Q: What does r2SCAN+rVV10 give for P4/mbm Ta3B2(110) on Pnnm In4Te3(010)?
A: The closest atomic contact across the interface is 2.69 Å and the interface dipole Δ is 0.374 eV.

Task: estimate the r2SCAN+rVV10 result for Cu$_{2}$CdSiS$_{4}$(010) with an Y$_{2}$C(0001) overlayer.
Answer: closest atomic contact across the interface 2.72 Å and interface dipole Δ -0.396 eV